Simulation summary

Task: estimate the r2SCAN meta-GGA result for Ca4Ag2Ga (R-3m).
Answer: resistivity times mean free path along worst axis 26.8 ×10⁻¹⁶ Ω m²

Q: What does r2SCAN meta-GGA give for BaTiN2 (P4/nmm)?
A: The static permittivity is 31.1.

Q: What does r2SCAN meta-GGA give for RbLiNpO3 (Cmcm)?
A: The nearest neighbours (Li–O) is 1.90 Å, the nearest neighbours (Np–O) is 2.25 Å and the nearest neighbours (Rb–O) is 3.03 Å.

Task: estimate the r2SCAN+rVV10 result for TaON (100) covered by SiO2 (001) [P41212].
Answer: work of separation 2.93 J/m², shortest distance across 1.65 Å and interface dipole 1.10 eV

Q: What does r2SCAN meta-GGA give for Na4PaO5 (I4/m)?
A: The computed band gap with spin-orbit coupling is 0.00 eV.

Q: What does PET-OMat-S (machine-learned potential) give for Ag3Cl5 (C2/m) (remark: doubtful: it relaxed to a cell whose proportions differ from the given one's by over 8%)?
A: The volume is 27.0 Å³/atom.

Q: What does DFT (PBEsol) give for CuAl2S3I (Cm) (remark: doubtful)?
A: The mean electron mass is 0.49 m_e.

Task: estimate the r2SCAN+rVV10 result for K2NbBr4F2 (C2/m).
Answer: electron density of states mass 8.7 m_e, effective density of conduction states at 300 K 6.4e+20 per cm³, distance to the next conduction band of its spin 0.00 eV, hole mass 16 m_e, hole density of states mass 15 m_e and effective density of valence states at 300 K 1.5e+21 per cm³

Q: What does HSE06 hybrid DFT give for AgSeS2O8 (C2/m)?
A: The computed least direct gap is 1.87 eV.

Q: What does r2SCAN meta-GGA give for CsPbF3 (R3c)?
A: The largest longitudinal e is 0.90 C/m², the size of hydrostatic d is 9.3 pC/N, the largest longitudinal g is 331 mV m/N, the largest thickness coupling k2 is 12.8 %, the largest shear thickness coupling k2 is 29.6 % and the largest clamped film e31f is 1.07 C/m².

Q: What does r2SCAN with spin–orbit coupling give for holes in Zn4BeS5 (I-4m2)?
A: The highest power factor over relaxation time (300 K) is 9.5 ×10¹⁰ W/(m K² s), the highest power factor over relaxation time (600 K) is 23 ×10¹⁰ W/(m K² s) and the highest power factor over relaxation time (900 K) is 44 ×10¹⁰ W/(m K² s).

Task: estimate the r2SCAN meta-GGA result for Hf2BiAs (P63/mmc).
Answer: field gradient Vzz (Hf) -4.96 ×10²¹ V/m², field gradient's asymmetry (Hf) 0.00, quadrupole coupling size (Hf) 404 MHz, highest NQR line (Hf) 86.6 MHz, field gradient Vzz (Bi) -8.77 ×10²¹ V/m² and field gradient's asymmetry (Bi) 0.00